First-principles data

| Compound | Space group | Functional | Result |
|---|---|---|---|
| Y3CoNi2 | Pnma | r²SCAN | computed E_g 0.00 eV |
| barium niobium sulfide (BaNb3S6) | P6_3/mcm, #193 | r²SCAN | ratio of absorption cross-section to particle volume for a small sphere suspended in water at wavelengths of 400 to 700 nm 7.4 μm²/μm³; ratio of absorption cross-section to particle volume for a small sphere suspended in water at wavelengths of 700 to 1350 nm 0.34 μm²/μm³ |